[r²SCAN and r²SCAN+rVV10] β-selenious anhydride: largest linear electro-optic coefficient = 11.4 pm/V, maximum n³r = 87.6 pm/V, maximum electro-optic figure of merit n³r/ε (ε along the field) = 10.2 pm/V
[r²SCAN and r²SCAN+rVV10] In2SeS2 [I41md]: largest linear electro-optic coefficient = 2.44 pm/V, maximum n³r = 24.3 pm/V, maximum electro-optic figure of merit n³r/ε (ε along the field) = 3.70 pm/V
[DFT (r2SCAN)] magnesium iodate [P21, No. 4]: largest linear electro-optic coefficient = 9.40 pm/V, maximum n³r = 57.7 pm/V, maximum electro-optic figure of merit n³r/ε (ε along the field) = 9.31 pm/V
[DFT (r2SCAN)] langasite-type barium tantalum gallium silicate: largest linear electro-optic coefficient = 1.11 pm/V, maximum n³r = 6.55 pm/V, maximum electro-optic figure of merit n³r/ε (ε along the field) = 0.57 pm/V
[DFT (r2SCAN)] RuAsP [Pmn21, No. 31]: largest linear electro-optic coefficient = 2.31 pm/V, maximum n³r = 191 pm/V, maximum electro-optic figure of merit n³r/ε (ε along the field) = 6.73 pm/V
[r²SCAN and r²SCAN+rVV10] ordered Cd0.5Zn0.5Se [Pmn21, No. 31]: largest linear electro-optic coefficient = 3.14 pm/V, maximum n³r = 50.8 pm/V, maximum electro-optic figure of merit n³r/ε (ε along the field) = 5.16 pm/V
[DFT (r2SCAN)] silicon diphosphate [P63/m, No. 176]: largest linear electro-optic coefficient = 0.00 pm/V, maximum n³r = 0.00 pm/V, maximum electro-optic figure of merit n³r/ε (ε along the field) = 0.00 pm/V
[DFT (r2SCAN)] Na3BiO3 [I-43m, No. 217]: largest linear electro-optic coefficient = 0.19 pm/V, maximum n³r = 1.18 pm/V, maximum electro-optic figure of merit n³r/ε (ε along the field) = 0.18 pm/V, index of refraction (n) = 1.824
[DFT (r2SCAN)] half-Heusler ScNiSb [F-43m]: largest linear electro-optic coefficient = 1.55 pm/V, maximum n³r = 105 pm/V, maximum electro-optic figure of merit n³r/ε (ε along the field) = 5.09 pm/V, index of refraction (n) = 4.076
[DFT (r2SCAN)] ScSnTaO6 [P42nm]: largest linear electro-optic coefficient = 3.05 pm/V, maximum n³r = 32.9 pm/V, maximum electro-optic figure of merit n³r/ε (ε along the field) = 1.54 pm/V
[r²SCAN and r²SCAN+rVV10] ordered AgAlTe1.5Se0.5 [C2, No. 5]: largest linear electro-optic coefficient = 4.32 pm/V, maximum n³r = 85.1 pm/V, maximum electro-optic figure of merit n³r/ε (ε along the field) = 9.12 pm/V
[DFT (r2SCAN)] Ag3CrO4F [P-43m, No. 215]: largest linear electro-optic coefficient = 3.73 pm/V, maximum n³r = 48.2 pm/V, maximum electro-optic figure of merit n³r/ε (ε along the field) = 4.47 pm/V, index of refraction (n) = 2.346
[DFT (r2SCAN)] vanadium dioxide fluoride [Cc, No. 9]: largest linear electro-optic coefficient = 106 pm/V, maximum n³r = 1597 pm/V, maximum electro-optic figure of merit n³r/ε (ε along the field) = 44.5 pm/V
[DFT (r2SCAN)] B2SeS2 [I41md, No. 109]: largest linear electro-optic coefficient = 0.61 pm/V, maximum n³r = 9.34 pm/V, maximum electro-optic figure of merit n³r/ε (ε along the field) = 1.38 pm/V
[DFT (r2SCAN)] Mg2InTaN4 [I-42m, No. 121]: largest linear electro-optic coefficient = 1.80 pm/V, maximum n³r = 21.3 pm/V, maximum electro-optic figure of merit n³r/ε (ε along the field) = 2.13 pm/V
[DFT (r2SCAN)] huntite-type yttrium gallium borate: largest linear electro-optic coefficient = 1.25 pm/V, maximum n³r = 7.92 pm/V, maximum electro-optic figure of merit n³r/ε (ε along the field) = 0.72 pm/V